{"formula": "P42/mnm TaO2(100) on P-3m1 AgScSe2(10-10)", "xc": "r2SCAN+rVV10 with HSE06 band edges", "remark": "this method failed a lab check: a barrier's change between two metals on one substrate", "barrier height Φ_Bn [eV]": 0.182, "barrier height Φ_Bp [eV]": 1.17}
{"formula": "P6/mmm AlB2(10-12) on F-43m GaSb(110)", "xc": "r2SCAN+rVV10 with HSE06 band edges", "remark": "this method failed a lab check: a barrier's change between two metals on one substrate", "barrier height Φ_Bn [eV]": 0.25, "barrier height Φ_Bp [eV]": 0.36}
{"formula": "rutile iridium oxide (100)/monoclinic AlGa₃N₄(010) [wurtzite (11-20)] interface", "xc": "r2SCAN+rVV10 with HSE06 band edges", "remark": "this method failed a lab check: a barrier's change between two metals on one substrate", "barrier height Φ_Bn [eV]": 1.96, "barrier height Φ_Bp [eV]": 1.77}
{"formula": "MnSi on ZnO(10-10)", "xc": "r2SCAN with HSE06 band edges", "remark": "this method failed its lab check", "barrier height Φ_Bn [eV]": -0.06, "barrier height Φ_Bp [eV]": 2.56}
{"formula": "bcc tantalum(110)/monoclinic magnesium tungstate (010) interface", "xc": "r2SCAN+rVV10 with HSE06 band edges", "remark": "this method failed a lab check: a barrier's change between two metals on one substrate", "barrier height Φ_Bn [eV]": 0.47, "barrier height Φ_Bp [eV]": 4.34}
{"formula": "a-P₀.₇Hf₀.₃O₂.₃₅/gallium nitride stack", "xc": "r2SCAN with hybrid band edges", "remark": "a learned potential made the glass; this method failed a lab check: barrier for electrons", "CBO (P₀.₇Hf₀.₃O₂.₃₅ relative to GaN) [eV]": 3.94}
{"formula": "Au(001) on LiTaO3(10−10) (lithium niobate structure)", "xc": "r2SCAN+rVV10 with HSE06 band edges", "barrier height Φ_Bn [eV]": 2.14}
{"formula": "monolayer MoSSe (Se side down) on CoSi2(110)", "xc": "r2SCAN+rVV10 with HSE06 band edges", "remark": "this method failed a lab check: a barrier's change between two contacts, against spectra", "barrier height Φ_Bn [eV]": 0.820, "barrier height Φ_Bp [eV]": 1.13}
{"formula": "ZrIr₂/gallium nitride (000-1) contact", "xc": "r2SCAN with HSE06 band edges", "remark": "this method failed its lab check", "barrier height Φ_Bn [eV]": 0.99, "barrier height Φ_Bp [eV]": 2.16}
{"formula": "cubic SrPd₂(111)/trigonal Ag₂BaS₂(0001) interface", "xc": "r2SCAN+rVV10 with HSE06 band edges", "remark": "this method failed a lab check: a barrier's change between two metals on one substrate", "barrier height Φ_Bn [eV]": 0.26, "barrier height Φ_Bp [eV]": 1.72}
{"formula": "H as an interstitial at the interface of Er3Si5(0001) on Si(111)", "case": "1.3×10¹⁴ per cm²", "xc": "hybrid DFT (HSE06)", "remark": "an idealized interface; the same calculation in r2SCAN failed its lab check", "Schottky barrier height for electrons, φ_Bn [eV]": 0.18, "hole barrier height [eV]": 0.97}